Computed values

With r2SCAN, we obtain for Sn4ZnPr2 (Pnma) an ω_p,mid/ω_p,max (principal values) of 0.99, a solar absorptivity of a planar surface of 38 %, a daylight transmittance at a film thickness of 10 nm of 21 %, a plasmonic FOM (−Re ε/Im ε) at 633 nm of 0.13, a reflectance R at λ = 633 nm of 58 % and a ΔR between polarizations at 633 nm of 2 points.
Calculations on Zr4Cd2O (C2/m) with r2SCAN yield an ω_p,mid/ω_p,max (principal values) of 0.63, a solar absorptivity of a planar surface of 45 %, a daylight transmittance at a film thickness of 200 nm of 0.00 %, a plasmonic FOM (−Re ε/Im ε) at 555 nm of 0.05, a reflectance R at λ = 555 nm of 52 % and a ΔR between polarizations at 555 nm of 5 points.
With r2SCAN, we obtain for Ac4GeS3 (I4/mmm) an ω_p,mid/ω_p,max (principal values) of 1, a solar absorptivity of a planar surface of 60 %, a daylight transmittance at a film thickness of 200 nm of 0.00 %, a plasmonic FOM (−Re ε/Im ε) at 555 nm of 0.00, a reflectance R at λ = 555 nm of 25 % and a ΔR between polarizations at 555 nm of 8 points.
With r2SCAN+rVV10, we obtain for Hg5Se4S (R3m) (remark: only rough, in a semimetal) an ω_p,mid/ω_p,max (principal values) of 1.
Calculations on CaScBi (I4/mmm) with r2SCAN yield an ω_p,mid/ω_p,max (principal values) of 1, a solar absorptivity of a planar surface of 64 %, a daylight transmittance at a film thickness of 10 nm of 42 %, a plasmonic FOM (−Re ε/Im ε) at 633 nm of 0.00, a reflectance R at λ = 633 nm of 30 % and a ΔR between polarizations at 633 nm of 1 points.
With r2SCAN, we obtain for AgPdMg2 (Fm-3m) an ω_p,mid/ω_p,max (principal values) of 1, a solar absorptivity of a planar surface of 17 %, a daylight transmittance at a film thickness of 10 nm of 54 %, a plasmonic FOM (−Re ε/Im ε) at 633 nm of 4.31, a reflectance R at λ = 633 nm of 89 % and a ΔR between polarizations at 633 nm of 0 points.